Q: What does r²SCAN give for the Y-Mg-Ni compound Y₂MgNi₉ (space group R3m, No. 160)?
A: The hull distance is 4 meV per atom, the E_coh per atom is 4.63 eV atom⁻¹, the DOS at EF is 0.71 per eV per atom, the band value of the electronic specific heat coefficient is 19.9 mJ/(mol K²) and the theoretical density is 7.44 g/cm3.